Simulation summary

According to HSE06 + SOC, holes in SrMgO2 (Pnma) has a S (600 K, doping 1e+18 cm⁻³) of 792 μV/K, a S (600 K, doping 1e+19 cm⁻³) of 594 μV/K, a S (600 K, doping 1e+20 cm⁻³) of 395 μV/K and a S (600 K, doping 1e+21 cm⁻³) of 200 μV/K.
At the r²SCAN+rVV10 level, GaGeF7 (C2221) shows a volume of 11 Å³ per atom.
At the r²SCAN+U level, Ba2BiCoO5 (Cmc21) shows an absolute value of the nuclear quadrupole coupling constant of cobalt of 74.3 MHz and a max. NQR freq. (Co) of 15.2 MHz.
According to r2SCAN meta-GGA, Cu$_{2}$MnGe (P4/mmm, no. 123) has a hyperbolic bandwidth of 0.00 eV and an average interband ε₂ between 800 and 2500 nm of 44.